Computed values

r²SCAN predicts that RbNd(CO3)2 (space group C2/c) has a mh* at 21° from [101] of 3.1 mₑ, a hole effective mass along b of 6.1 mₑ and a mh* at 9° from [10−1] of 17 mₑ.
r2SCAN+rVV10 predicts that Sr2EuAsCl3 (space group P4/mmm, #123) has a hole effective mass in the ab plane of 16 mₑ and a mh* (∥ c) of 16 mₑ.